formula  space group  functional  remark  result
Ca2ZnN2  I4/mmm  PET-OMAD-S (machine-learned potential)  -  unit cell volume (10 atoms) 156.2 Å³
ZrAuPdAl  F-43m  r2SCAN  -  volume of the conventional unit cell 276.7 Å³; number of formula units Z 4
HfSeS  P3m1, No. 156  PBE+D3(BJ)  -  unit cell volume (6 atoms) 139.1 Å³; volume per atom 23.19 Å³
LaLuW3O12  Cc  PET-OMAD-S (machine-learned potential)  -  conventional cell volume (Z = 4) 980.9 Å³; volume per atom 14.42 Å³
ThSi2-type barium digermanide  I4$_{1}$/amd, No. 141  r2SCAN  -  volume of the unit cell 338.3 Å³; number of formula units Z 4
LaIO$_{4}$  Cc, No. 9  r²SCAN+rVV10  -  cell volume V 1101 Å³; number of atoms in the cell 72
Mg$_{2}$Pt$_{3}$In  Cmmm, No. 65  r2SCAN  -  volume of the unit cell (Z = 2) 194.0 Å³; volume per atom 16.17 Å³
FeCo$_{2}$Ni$_{2}$  Cm, No. 8  PBEsol  -  cell volume 105.3 Å³; number of formula units Z 2; volume per atom 10.53 Å³
Sr$_{2}$ZrSnO$_{6}$  P4/mbm, No. 127  PBE  -  unit cell volume 279.7 Å³; number of formula units Z 2
NaLiLa$_{4}$Co$_{2}$O$_{12}$  P2$_{1}$/c, No. 14  r2SCAN  -  unit cell volume 470.0 Å³; number of formula units Z 2; volume per atom 11.75 Å³
Li2Cd2BrCl5  P1  AM05  -  conventional cell volume 220.2 Å³; number of atoms in the cell 10
SrPdGa$_{3}$  I4mm, No. 107  PET-OMat-S (machine-learned potential)  -  cell volume V (10 atoms) 212.4 Å³
Se$_{2}$S  C2, No. 5  r²SCAN+rVV10  doubtful: it relaxed to a cell whose proportions differ from the given one's by over 8%  unit cell volume (Z = 2) 156.3 Å³
rubidium monoxide (Rb$_{2}$O)  Pnma, No. 62  optB88-vdW  -  cell volume (12 atoms) 286.1 Å³
Rb2KHoF6  P21/c  r²SCAN+rVV10  -  cell volume 382.8 Å³; number of formula units Z 2; volume per atom 19.14 Å³
Sc$_{3}$InN$_{4}$  C2/m, No. 12  PBEsol  -  conventional cell volume 185.6 Å³; number of formula units Z 2